Computed values

At the DFT-r2SCAN level, SrPt2Sn2 [P21/m] shows a C$_{46}$ of -10.0 GPa.
At the DFT-r2SCAN level, 6-MnP$_{4}$ shows a C$_{44}$ of 98.8 GPa, a C$_{55}$ of 113 GPa, a C$_{66}$ of 171 GPa, a C$_{14}$ of -2.4 GPa, a C$_{15}$ of -18.9 GPa and a C$_{16}$ of 3.1 GPa.
At the DFT-r2SCAN level, Ca$_{3}$Al$_{2}$P$_{4}$ (calcium aluminum phosphide) [No. 15] shows a C$_{11}$ of 120 GPa, a C$_{12}$ of 31.5 GPa, a C$_{13}$ of 38.9 GPa, a C$_{22}$ of 146 GPa, a C$_{23}$ of 34.1 GPa and a C$_{33}$ of 95.2 GPa.
At the r2SCAN+rVV10 level, Ag$_{2}$AsInTe$_{4}$ [No. 82] (remark: elastically unstable) shows a C$_{16}$ of -0.9 GPa.
According to DFT-r2SCAN, the V-Fe-Rh-Pt compound VFeRhPt [No. 47] has a C$_{11}$ of 355 GPa, a C$_{12}$ of 159 GPa, a C$_{13}$ of 160 GPa, a C$_{22}$ of 313 GPa, a C$_{23}$ of 167 GPa and a C$_{33}$ of 313 GPa.
According to DFT-r2SCAN, the Mg-Ti-Ta compound MgTiTa [No. 129] has a C$_{11}$ of 150 GPa, a C$_{12}$ of 61.1 GPa, a C$_{13}$ of 67.7 GPa, a C$_{33}$ of 89.7 GPa, a C$_{44}$ of 71.0 GPa and a C$_{66}$ of 59.7 GPa.
According to r2SCAN+rVV10, Nb$_{7}$Te$_{12}$ (niobium telluride) [No. 12] has a C$_{46}$ of -0.1 GPa.
According to DFT-r2SCAN, La3RhIr [C2/m] has a C$_{11}$ of 69.2 GPa, a C$_{12}$ of 44.7 GPa, a C$_{13}$ of 40.5 GPa, a C$_{22}$ of 92.3 GPa, a C$_{23}$ of 52.6 GPa and a C$_{33}$ of 76.6 GPa.
According to r2SCAN+rVV10, Ba$_{5}$Bi$_{3}$F (barium bismuth fluoride) [No. 140] has a C$_{11}$ of 52.3 GPa, a C$_{12}$ of 14.3 GPa, a C$_{13}$ of 19.2 GPa, a C$_{33}$ of 41.8 GPa, a C$_{44}$ of 19.5 GPa and a C$_{66}$ of 23.5 GPa.
According to DFT-r2SCAN, the Sc-Hf-Co-Ru compound ScHfCoRu [No. 99] has a C$_{11}$ of 302 GPa, a C$_{12}$ of 79.0 GPa, a C$_{13}$ of 72.7 GPa, a C$_{33}$ of 283 GPa, a C$_{44}$ of 69.3 GPa and a C$_{66}$ of 73.5 GPa.
At the DFT-r2SCAN level, As$_{2}$GeO$_{8}$Sr [No. 12] shows a C$_{44}$ of 54.8 GPa, a C$_{55}$ of 48.1 GPa, a C$_{66}$ of 52.1 GPa, a C$_{15}$ of -21.6 GPa, a C$_{25}$ of -16.7 GPa and a C$_{35}$ of -16.3 GPa.
According to DFT-r2SCAN, the La-Sc-In compound La$_{2}$Sc$_{3}$In$_{4}$ [No. 14] has a C$_{44}$ of 34.2 GPa, a C$_{55}$ of 43.7 GPa, a C$_{66}$ of 46.3 GPa, a C$_{15}$ of -8.8 GPa, a C$_{25}$ of -2.2 GPa and a C$_{35}$ of 1.3 GPa.
At the r2SCAN+rVV10 level, K$_{4}$TlI$_{5}$ (potassium thallium iodide) [No. 87] shows a C$_{16}$ of 6.8 GPa.
At the DFT-r2SCAN level, F$_{8}$TeZn$_{2}$ [No. 12] shows a C$_{11}$ of 119 GPa, a C$_{12}$ of 45.6 GPa, a C$_{13}$ of 55.4 GPa, a C$_{22}$ of 154 GPa, a C$_{23}$ of 46.0 GPa and a C$_{33}$ of 99.7 GPa.
At the DFT-r2SCAN level, Ca$_{3}$Ni$_{2}$Si$_{4}$ (calcium nickel silicide) [No. 12] shows a C$_{11}$ of 111 GPa, a C$_{12}$ of 47.3 GPa, a C$_{13}$ of 45.8 GPa, a C$_{22}$ of 146 GPa, a C$_{23}$ of 70.9 GPa and a C$_{33}$ of 99.4 GPa.
According to r2SCAN+U+rVV10, CrGe2F6 [C2/c] (remark: elastically unstable) has a C$_{46}$ of -4.0 GPa.
At the DFT-r2SCAN level, Ni$_{4}$CuSi (nickel copper silicide) [No. 12] shows a C$_{46}$ of -23.7 GPa.
According to r2SCAN+rVV10, C16H14CdN2O6 [C2/c] has a C$_{11}$ of 18.5 GPa, a C$_{12}$ of 14.2 GPa, a C$_{13}$ of 13.9 GPa, a C$_{22}$ of 51.8 GPa, a C$_{23}$ of 25.7 GPa and a C$_{33}$ of 46.1 GPa.
According to DFT-r2SCAN, LaRuC$_{2}$ (lanthanum ruthenium carbide) [No. 63] has a C$_{44}$ of 41.9 GPa, a C$_{55}$ of 109 GPa and a C$_{66}$ of 62.1 GPa.
According to DFT-r2SCAN, the Ta-Nb-Rh compound TaNb$_{14}$Rh [No. 123] has a C$_{11}$ of 284 GPa, a C$_{12}$ of 136 GPa, a C$_{13}$ of 135 GPa, a C$_{33}$ of 286 GPa, a C$_{44}$ of 36.5 GPa and a C$_{66}$ of 36.0 GPa.
According to r2SCAN+U, SrMgCo(PO4)2 [P-1] has a C$_{45}$ of -1.1 GPa, a C$_{46}$ of 0.5 GPa and a C$_{56}$ of 6.3 GPa.
At the DFT-r2SCAN level, the Cu-Al compound CuAl [No. 63] shows a C$_{44}$ of 84.0 GPa, a C$_{55}$ of 43.2 GPa and a C$_{66}$ of 8.3 GPa.
According to r2SCAN+rVV10, Ca(N3)2·2H2O [P21/c] has a C$_{11}$ of 119 GPa, a C$_{12}$ of 38.1 GPa, a C$_{13}$ of 30.6 GPa, a C$_{22}$ of 71.1 GPa, a C$_{23}$ of 22.8 GPa and a C$_{33}$ of 63.7 GPa.
At the r2SCAN+rVV10 level, Cs$_{2}$Y$_{2}$ZrSe$_{6}$ (cesium yttrium zirconium selenide) [No. 12] shows a C$_{44}$ of 16.0 GPa, a C$_{55}$ of 15.1 GPa, a C$_{66}$ of 26.2 GPa, a C$_{15}$ of -7.5 GPa, a C$_{25}$ of 6.7 GPa and a C$_{35}$ of -0.7 GPa.
At the DFT-r2SCAN level, Sm(HCO2)3 [R3m] shows a C$_{11}$ of 144 GPa, a C$_{12}$ of 75.2 GPa, a C$_{13}$ of 55.2 GPa, a C$_{33}$ of 136 GPa, a C$_{44}$ of 35.0 GPa and a C$_{14}$ of -9.1 GPa.
According to DFT-r2SCAN, LaZn11Ga [C2/m] has a C$_{46}$ of -0.7 GPa.
According to r2SCAN+rVV10, roubaultite (Cu$_{2}$U$_{3}$O$_{8}$(CO$_{3}$)$_{2}$(OH)$_{2}$·4H$_{2}$O) has a C$_{44}$ of 44.2 GPa, a C$_{55}$ of 24.5 GPa, a C$_{66}$ of 26.7 GPa, a C$_{14}$ of 17.2 GPa, a C$_{15}$ of 11.9 GPa and a C$_{16}$ of 5.1 GPa.
At the DFT-r2SCAN level, the La-Pd-Au-Ga compound La$_{2}$Pd$_{3}$AuGa$_{4}$ [No. 115] shows a C$_{11}$ of 153 GPa, a C$_{12}$ of 63.5 GPa, a C$_{13}$ of 97.9 GPa, a C$_{33}$ of 136 GPa, a C$_{44}$ of 31.6 GPa and a C$_{66}$ of 3.2 GPa.
According to r2SCAN+U, Fe$_{3}$O$_{8}$Te [No. 3] has a C$_{44}$ of 64.9 GPa, a C$_{55}$ of 107 GPa, a C$_{66}$ of 74.7 GPa, a C$_{15}$ of 6.6 GPa, a C$_{25}$ of 1.5 GPa and a C$_{35}$ of 7.2 GPa.
At the DFT-r2SCAN level, the V-Mo-Ru compound V$_{6}$MoRu$_{5}$ [No. 65] shows a C$_{44}$ of 107 GPa, a C$_{55}$ of 103 GPa and a C$_{66}$ of 129 GPa.
According to DFT-r2SCAN, B$_{12}$F$_{12}$K$_{2}$ [No. 15] has a C$_{11}$ of 25.4 GPa, a C$_{12}$ of 11.5 GPa, a C$_{13}$ of 9.5 GPa, a C$_{22}$ of 30.1 GPa, a C$_{23}$ of 6.6 GPa and a C$_{33}$ of 42.0 GPa.
At the r2SCAN+U+rVV10 level, NiRh$_{2}$F$_{12}$ (nickel rhodium fluoride) [No. 2] shows a C$_{44}$ of 19.4 GPa, a C$_{55}$ of 19.3 GPa, a C$_{66}$ of 20.7 GPa, a C$_{14}$ of -4.7 GPa, a C$_{15}$ of -3.3 GPa and a C$_{16}$ of -0.5 GPa.